Within Boltzmann equation in r2SCAN, monoclinic Zn3SeS2 (space group No. 9) is found to have a ratio of the best direction's lattice thermal conductivity to the worst's at 300 K by the Boltzmann equation in r2SCAN of 1.16, a lattice thermal conductivity in its worst direction at 300 K by the Boltzmann equation in r2SCAN of 16.58 W/(m K), a mean width of the phonons, as a share of their frequency, at 300 K by the Boltzmann equation in r2SCAN of 1.48 % and a mean lattice thermal conductivity at 300 K by the Boltzmann equation in r2SCAN of 17.89 W/(m K). orthorhombic LiSr2AlGe2 (space group No. 72) was studied in Boltzmann equation in r2SCAN+rVV10 (remark: without scattering by electrons; metallic, and in good metals electrons carry most of the heat; the lattice part leaves out scattering by electrons, so may be too high), where its ratio of the best direction's lattice thermal conductivity to the worst's at 300 K by the Boltzmann equation in r2SCAN equals 1.54, its lattice thermal conductivity in its worst direction at 300 K by the Boltzmann equation in r2SCAN equals 3.08 W/(m K) and its mean lattice thermal conductivity in r2SCAN with dispersion forces at 300 K equals 4.09 W/(m K). triclinic Ce2AuP2O (space group No. 2) was studied in Boltzmann equation in r2SCAN (remark: without scattering by spins), where its ratio of the best direction's lattice thermal conductivity to the worst's at 300 K by the Boltzmann equation in r2SCAN equals 2.56, its lattice thermal conductivity in its worst direction at 300 K by the Boltzmann equation in r2SCAN equals 1.71 W/(m K) and its mean lattice thermal conductivity in r2SCAN at 300 K equals 2.9 W/(m K). rhombohedral HgGaSbTe (space group No. 160) was studied in Boltzmann equation in r2SCAN+rVV10 (remark: without scattering by electrons), where its ratio of the best direction's lattice thermal conductivity to the worst's at 300 K by the Boltzmann equation in r2SCAN equals 1.75, its lattice thermal conductivity in its worst direction at 300 K by the Boltzmann equation in r2SCAN equals 1.23 W/(m K) and its mean lattice thermal conductivity at 300 K by the Boltzmann equation in r2SCAN equals 1.85 W/(m K).